Computed values

## Ca2TaN3 in Cmc21, (010) surface, ending in N over Ca2Ta, from the bulk band edges
HSE06 results
surface electron affinity (EA): 0.20 eV